{"formula": "CrMo2Cl9", "sg": "P1", "xc": "r²SCAN", "volume of the unit cell [Å³]": 274.6, "number of atoms in the cell": 12}
{"formula": "ZrTi2N3", "sg": "P-3m1", "xc": "PET-MAD-S 1.6 (machine-learned potential)", "unit cell volume [Å³]": 62.44, "number of atoms in the cell": 6}
{"formula": "AlLuSi", "sg": "Cmcm", "xc": "optB86b-vdW", "volume of the unit cell (Z = 4) [Å³]": 220.3}
{"formula": "CoFeTiGe", "sg": "F-43m", "xc": "r²SCAN", "unit cell volume [Å³]": 195.7, "number of atoms in the cell": 16, "volume per atom [Å³]": 12.23}